DFT results

compound, space group, case, theory, remark, result
FeSe, P6_3/mmc, -, r²SCAN, not the ground state; doubtful: it relaxed to a cell whose proportions differ from the given one's by over 8%, magnetization M 1.80 Bohr magnetons per atom
Co2La2Te, P6_3/mmc, -, r²SCAN, -, reflectivity (450 nm) 43 %; reflectivity (550 nm) 44 %; reflectivity (633 nm) 44 %; reflectivity (650 nm) 44 %
TiSc5N6, C2/m, "neutral Sc vacancy, under Sc-rich growth conditions, 2a site at x = 0, y = 0, z = 0", r²SCAN, -, energy of formation with atoms fixed at their unrelaxed positions 7.14 eV; net magnetic moment change Δμ 0.0 Bohr magnetons
PtAgIO6, P-31c, -, r²SCAN, -, Ag-site Vzz -3.79 ×10²¹ V/m²; EFG asymmetry (Ag) 0.00; I-site Vzz 7.97 ×10²¹ V/m²; EFG asymmetry (I) 0.00; magnitude of CQ(I) 133 MHz; max. NQR freq. (I) 39.8 MHz
SnRbSeS2, P-1, -, r2SCAN+rVV10, -, average Bader volume per Rb atom 29.2 Å^3; average Bader volume per Sn atom 17.4 Å^3; average Bader volume per Se atom 38.0 Å^3; average Bader volume per S atom 30.5 Å^3
TaMo5, Cmmm, "+2% biaxial strain in the (001) plane, other dimensions held", EAM (force field), -, softest optical mode frequency at q = 0 (negative if unstable) 135.7 cm⁻¹
C6H6KNaO7, P-1, -, r2SCAN+rVV10, -, single-crystal elastic constant C45 14.7 GPa; single-crystal elastic constant C46 11.5 GPa; single-crystal elastic constant C56 9.4 GPa
Zr20Si13, P2/m, -, r²SCAN, -, dNN(Zr–Si) 2.58 Å; minimum Zr–Zr interatomic distance 2.81 Å